First-principles data

- NiTaSi$_4$ in R$\bar{3}$m, No. 166: r²SCAN unit cell volume (hexagonal axes) 265.0 Å³, number of formula units Z 3, volume per atom 14.72 Å³
- OsU$_2$C$_2$ in I4/mmm, No. 139: r²SCAN cell volume (10 atoms) 150.5 Å³
- CuLa$_2$Sr in P4mm, No. 99: PBEsol+D3(BJ) unit cell volume (Z = 1) 113.7 Å³
- MoTa$_2$N in P4/nmm, No. 129: r²SCAN unit cell volume (Z = 2) 109.5 Å³, volume per atom 13.69 Å³
- orthorhombic Sb2Se3 in Pnma: r2SCAN+rVV10 cell volume 558.2 Å³, number of atoms in the cell 20
- Ag4In3Sn2 in C2/m: r²SCAN volume of the unit cell (Z = 2) 416.2 Å³
- AlGa$_2$InO$_6$ in Cm, No. 8: PBE cell volume V (20 atoms) 232.5 Å³
- Sn$_4$PbS$_5$ in I4/mmm, No. 139: PBEsol unit cell volume 480.9 Å³, number of atoms in the cell 20
- ZnTcTi$_3$ in I4mm, No. 107: r²SCAN volume of the unit cell (10 atoms) 155.5 Å³
- Pb$_3$SeTe$_2$ in P$\bar{3}$m1, No. 164: PBEsol unit cell volume (Z = 1) 189.9 Å³, volume per atom 31.65 Å³
- Zr$_2$LaNaO$_6$ in P4/mmm, No. 123: r²SCAN unit cell volume (10 atoms) 139.4 Å³
- Zn$_3$MgHg$_2$S$_6$ in Cm, No. 8: HSE06 volume of the unit cell (Z = 2) 536.1 Å³, volume per atom 22.34 Å³
- wurtzite AlAs in P63mc: SevenNet-0 (machine-learned potential) cell volume 94.34 Å³, number of formula units Z 2, volume per atom 23.58 Å³
- In$_6$TeO$_{12}$ in R$\bar{3}$, No. 148: r²SCAN volume of the conventional unit cell (hexagonal axes, 57 atoms) 701.7 Å³
- CaNiSn in P4/nmm: HSE06 volume of the conventional unit cell 136.3 Å³, number of atoms in the cell 6
- AlLaBa$_3$SiO$_8$ in Pc, No. 7: r²SCAN volume of the conventional unit cell (Z = 2) 436.5 Å³